First-principles data

Formula, Space group, System, Theory, Remark, Result, experiment
spinel magnesium scandium sulfide, -, "Zr_Sc defect, growth conditions most conducive to defect formation", r2SCAN with HSE06 band edges, further charges may be stable, formation energy with Fermi level at valence band top (charge +1) -1.86 eV, -
orthorhombic Ba3In2MoO9, #71, temperature: 300 K, r²SCAN, -, cubic forces at classical thermal displacements percent of harmonic 16; four phonon percent of heat carrying phonons scattering 19; tunnelling percent of conductivity 31, -
trigonal CaSn(SO4)2, #164, -, r²SCAN, -, electron mass (in the ab plane) 1.1 m_e; electron mass (along c) 19 m_e, -
CdI2-type zirconium ditelluride, -, conduction electrons, r2SCAN + spin-orbit coupling, "The undoped crystal's own electrons and holes change the coefficient by 10 μV/K or more up to 10²¹ per cm³ at 300 K, up to 10²¹ at 600 K and up to 10²¹ at 900 K, and the second set's often at heavier doping and lower temperature too. Those values hang on the overlap, and on giving electrons and holes the same relaxation time. r2SCAN can close a real gap. HSE06 gives these bands no gap", Seebeck coefficient at 600 K (doping 1e+18 per cm³) -29 μV/K; Seebeck coefficient at 600 K (doping 1e+19 per cm³) -30 μV/K; Seebeck coefficient at 600 K (doping 1e+20 per cm³) -32 μV/K; Seebeck coefficient at 600 K (doping 1e+21 per cm³) -41 μV/K, -
tetragonal NaPbBrF2, #99, -, r²SCAN, -, density 5.12 g/cm³, -
tetragonal LiGdCr2O8, #119, -, HSE, -, calculated band gap 3.46 eV, -
monoclinic C15H13BrO3S, #4, -, r2SCAN+rVV10, -, electron mass (along a) 2.3 m_e; electron mass (along b) 11 m_e, -
monoclinic RuAsSe, #14, -, r2SCAN+rVV10, -, density 8.00 g/cm³; energy above competing phases -51 meV/atom; cohesive energy 4.71 eV/atom, "density = 8.11 g/cm³ (arsenopyrite type, 298 K, X-ray density)"
MgCd7O8, P3m1, holes, r2SCAN + spin-orbit coupling, "The undoped crystal's own electrons and holes change the coefficient by 10 μV/K or more up to 10¹⁹ per cm³ at 600 K and up to 10²⁰ at 900 K, and the second set's often at heavier doping and lower temperature too. Those values, of which some even have their sign reversed, hang on the gap, and on giving electrons and holes the same relaxation time. r2SCAN usually makes a gap too narrow. HSE06 gives these bands a gap of 1.45 eV", Seebeck coefficient at 900 K (doping 1e+18 per cm³) -227 μV/K; Seebeck coefficient at 900 K (doping 1e+19 per cm³) 26 μV/K; Seebeck coefficient at 900 K (doping 1e+20 per cm³) 377 μV/K; Seebeck coefficient at 900 K (doping 1e+21 per cm³) 201 μV/K, -
tetragonal VCo3Ni4, #139, -, r²SCAN, -, shear modulus 100 GPa; Young's modulus 259 GPa, -
tetragonal Cs3Hg2Br5Cl2, #139, -, r2SCAN+rVV10, -, mean Bader charge (Cs) 0.87 e; mean Bader charge (Hg) 0.80 e; mean Bader charge (Br) -0.56 e; mean Bader charge (Cl) -0.69 e, -
SrHfO3, Cmcm, electrons, r2SCAN + spin-orbit coupling, -, highest power factor over relaxation time (300 K) 6.3 ×10¹⁰ W/(m K² s); highest power factor over relaxation time (600 K) 24 ×10¹⁰ W/(m K² s); highest power factor over relaxation time (900 K) 49 ×10¹⁰ W/(m K² s), -
rhombohedral K2Ba(CO3)2, #166, -, HSE, -, calculated least direct gap 5.04 eV; calculated band gap with spin-orbit coupling 5.04 eV, -
NbZr2TiN4, Pmm2, -, mBEEF, -, density of states within about 0.2 eV of the Fermi level 0.361 states/eV per atom, -
tetragonal YScAl2, #123, -, r²SCAN, -, field gradient Vzz (Al) 0.36 ×10²¹ V/m²; field gradient's asymmetry (Al) 0.69; quadrupole coupling size (Al) 1.28 MHz; highest NQR line (Al) 0.356 MHz, -
monoclinic Ce2AlVO6, #14, -, HSE, -, calculated least direct gap 2.79 eV, -